Calculated properties

* Ta2AsP (Pmc21), fixed Mo2AsP cell: HISS N(E) within ~0.2 eV of E_F 0.190 states/eV per atom
* Sc4P3S (Cmmm): DFT (r2SCAN) phonon contribution to the resistivity at T = 300 K along the best-conducting axis 13.55 μΩ-cm
* Ni8Pd (I4/mmm), (301) surface, ending in Ni8Pd over Ni8Pd: DFT (r2SCAN) work function 4.8 eV
* SrAu2Bi4 (Cmmm): r2SCAN+rVV10 average Bader charge of Sr 1.48 e, average Bader charge of Au -0.87 e, average Bader charge of Bi 0.07 e
* HfNi2Si2 (I4/mmm), fixed TiNi2Si2 cell: N12 lowest q = 0 optical phonon frequency ν_opt (minus sign if imaginary) 165.8 cm-1
* Y3NiSi3 (Imm2): DFT (r2SCAN) 4d orbital population per Y atom (occupied states) 2.1, occupied Y 4d band center relative to the Fermi level -2.18 eV, 3d orbital population per Ni atom (occupied states) 8.9, occupied Ni 3d band center relative to the Fermi level -2.06 eV, 3p orbital population per Si atom (occupied states) 3.1, occupied Si 3p band center relative to the Fermi level -2.89 eV
* C21H12OS2 (P2/c): r2SCAN+rVV10 electron effective mass m_n* (density of states) 2.1 m0, effective density of states in the conduction band at 300 K 7.4e+19 cm^-3, energy difference between the first and second conduction bands 0.55 eV, valence-band hole effective mass 4.8 m0, valence band DOS mass 3.9 m0, VB effective density of states at 300 K 1.9e+20 cm^-3
* Al(PF6)3 (R32): r2SCAN+rVV10 lattice energy (E_latt) 102.0 kJ/mol
* Sr4BiAsO (I4mm): r2SCAN and r2SCAN+rVV10 ε(0) 18
* Ag2SnSe3 (Cc): r2SCAN+rVV10 magnetic moment 0.0 Bohr magnetons per atom
* Ca2TaMoO6 (P21/m): r2SCAN+DMFT at 600 K, paramagnetic maximum root-mean-square z component of the instantaneous local moment in DMFT 2.88 μB, largest long-time local moment (z component, paramagnetic DMFT) 2.70 μB, DMFT band gap in the paramagnetic phase 1.4 eV
* SrCu2O3 (Cmmm), (111) surface, ending in O over Cu, from the bulk band edges: DFT (r2SCAN) valence band maximum below the vacuum level 4.7 eV
* AlAs, Si atom occupying an Al lattice site adjacent to the Al vacancy (Si_Al–V_Al): DFT (r2SCAN) (remark: Si_Al–v_Al can rearrange into a lower defect; v_Al can rearrange into a lower defect) E_b ((Si_Al–V_Al)^{+} formed from Si_Al^{+} + V_Al^{0}, positive means attraction) 0.15 eV, E_b ((Si_Al–V_Al)^{0} formed from Si_Al^{+} + V_Al^{-}, positive means attraction) 0.60 eV, E_b ((Si_Al–V_Al)^{-} formed from Si_Al^{+} + V_Al^{2-}, positive means attraction) 0.85 eV, E_b ((Si_Al–V_Al)^{2-} formed from Si_Al^{+} + V_Al^{3-}, positive means attraction) 1.12 eV
* HfGeSe (P4/nmm): PBEsol with spin–orbit coupling electron-phonon resistivity at 300 K 26 μΩ-cm
* Tl5Nb2Cl12 (C2/m): r2SCAN+rVV10 magnitude of the Nb spin magnetic moment with spin-orbit coupling 0.26 μB
* BaY3Ru (P63/mmc): DFT (r2SCAN) net magnetization 0.040 T, spin polarization ratio at the Fermi level 21 %
* SrHf15C16 (Im-3m): rSCAN N(E) within ~0.4 eV of E_F 0.216 states/eV per atom
* LuRh2 Laves phase, at the r²SCAN equilibrium geometry: RPA ΔH_f -0.7 eV/atom
* Pb2ScInS5 (Cmc21): DFT (r2SCAN) energy above hull (E_hull) 18 meV/atom, cohesive energy per atom 4.09 eV/atom, mass density 5.59 g/cm³, spin-orbit-corrected formation energy per atom -1.051 eV/atom
* Bi2O2ClBr (P4mm), sheet, 1 layer: rev-vdW-DF2 cleavage energy E_cl 0.3 J m⁻²
* LiTaN2 (R-3m): DFT (r2SCAN) (remark: doubtful) harmonic average of the effective mass of holes over crystal directions 0.795 m0
* Sr2CaPd3Si6 (C2/m): DFT (PBEsol) bulk modulus B_0 81 GPa
* hexagonal Hg2NBr: r2SCAN+rVV10 shifted to the HSE06 gap n_∞ 2.16, electronic contribution to the dielectric constant 4.65, n(589 nm) 2.26, long-wavelength refractive-index anisotropy 0.012, Δn at 589 nm 0.017, absorption threshold for vertical transitions at α = 1 μm⁻¹ 3.16 eV
* NaGeTaO5 (C2/c): DFT (r2SCAN) electron effective mass m_n* (density of states) 0.77 m0, effective density of states in the conduction band at 300 K 1.7e+19 cm^-3, energy difference between the first and second conduction bands 0.53 eV, valence-band hole effective mass 5.3 m0, valence band DOS mass 9.3 m0, VB effective density of states at 300 K 7.1e+20 cm^-3